1. ferroelectric LiNbO₃ (R3c, #161): PET-OMAD-S (machine-learned potential) linear CTE α_avg (300 K) 11.03 ×10⁻⁶ K⁻¹, macroscopic Grüneisen parameter at 300 K 1.209, molar heat capacity at constant pressure and 300 K 97.05 J/(mol K), S_298.15 88.85 J/(mol K); vs observed: linear thermal expansion coefficient = 11.1 10⁻⁶/K (polycrystal, 293 K), heat capacity = 96 J/(mol K), standard entropy = 85.4 J/(mol K) (hexagonal, 298 K)
2. B1 LiCl: GGA-PBEsol linear CTE α_avg (300 K) 41.12 ×10⁻⁶ K⁻¹, macroscopic Grüneisen parameter at 300 K 1.863, molar heat capacity at constant pressure and 300 K 49.00 J/(mol K), S_298.15 57.28 J/(mol K); vs observed: linear thermal expansion coefficient = 44 10⁻⁶/K, Grüneisen parameter = 1.82, heat capacity = 12 cal/(mol K) (298 K), standard entropy = 59.3 J/(mol K) (powder, 298.15 K, low-temperature calorimetry)